First-principles data

MoPd6Al (space group P4/mmm) | PET-OMat-S (machine-learned potential) | formation energy: -0.35 eV per atom
YIn2N3 (space group Pnma) | DFT-r2SCAN | formation energy: -0.61 eV per atom
V2Ni3 (space group Cmcm) | DFT-r2SCAN | formation energy: -0.19 eV per atom
pyrite-type MnS2 | r2SCAN+D4 | formation energy: -0.76 eV per atom; vs measured: formation enthalpy = -223.8 kJ/mol (hauerite, 298 K)
Ag3NiF6 (space group P2_1/c) | r2SCAN+U | formation energy: -1.56 eV per atom
SrCu3O4 (space group Pm-3n) | BEEF-vdW (remark: doubtful: it includes the strain energy of another functional's geometry) | formation energy: -1.15 eV per atom
KAl(SeO4)2 (space group P-3) | DFT-r2SCAN | formation energy: -1.50 eV per atom
Tl4SnTe3 (space group I4/mcm) | r2SCAN+rVV10 | formation energy: -0.33 eV per atom
Nb2V3Mn (space group R-3m) | DFT-r2SCAN | formation energy: -0.11 eV per atom
Ti3Mo4C5 (space group R-3m) | DFT-r2SCAN | formation energy: -0.60 eV per atom
CsCaInCl6 (space group P312) | r2SCAN+rVV10 | formation energy: -2.12 eV per atom
SrIn2Se2S2 (space group F222) | r2SCAN+rVV10 | formation energy: -1.19 eV per atom
InBiO4 (space group Cmcm) | DFT-PBEsol | formation energy: -0.97 eV per atom
ZnSc2CrO6 (space group C2/c) | r2SCAN+U | formation energy: -2.82 eV per atom
SrPb4SeS4 (space group Imm2) | r2SCAN+rVV10+SOC | formation energy: -0.98 eV per atom
Ag3CrBr2F6 (space group P-1) | r2SCAN+U | formation energy: -1.62 eV per atom
Na2H4Te2O7 (space group P-1) | DFT-r2SCAN | formation energy: -1.30 eV per atom
Ti3Ir2CuGa2Al (space group Amm2) | SevenNet-0 (machine-learned potential) | formation energy: -0.69 eV per atom
K3ICl2 (space group P-3m1) | r2SCAN+rVV10 | formation energy: -2.07 eV per atom
Ca2PdCu3P4 (space group P-4m2) | DFT-r2SCAN | formation energy: -0.66 eV per atom
PdPS (space group Pca2_1) | DFT-r2SCAN | formation energy: -0.42 eV per atom
Rb2CaH4 (space group I4/mmm) | SevenNet-0 (machine-learned potential) | formation energy: -0.35 eV per atom
Ag2HgGeSeTe3 (space group Ama2) | PET-OMat-S (machine-learned potential) | formation energy: -0.13 eV per atom
Li3MgHf8Zr4N16 (space group P4/mmm) | DFT-r2SCAN | formation energy: -1.80 eV per atom
Bi4TeSO12 (space group C222) | r2SCAN+D3(BJ)-ATM | formation energy: -1.32 eV per atom
ordered In0.25Ga0.5Al0.25Sb0.5As0.5 (space group Amm2) | PBEsol+D3(BJ) | formation energy: -0.11 eV per atom
PtTe (space group R-3m) | revPBE | formation energy: -0.33 eV per atom
Co2Al2Cu (space group R3m) | DFT-PBEsol | formation energy: -0.12 eV per atom
ordered Mg0.5Cd0.5Br2 (space group I-4) | DFT-HSE06 | formation energy: -1.29 eV per atom
La2AgAu4Si3 (space group P-4m2) | DFT-r2SCAN | formation energy: -0.62 eV per atom
CsLiUP2S8 (space group R-3c) | r2SCAN+rVV10 | formation energy: -1.05 eV per atom
UBC (space group Cmcm) | DFT-r2SCAN | formation energy: -0.52 eV per atom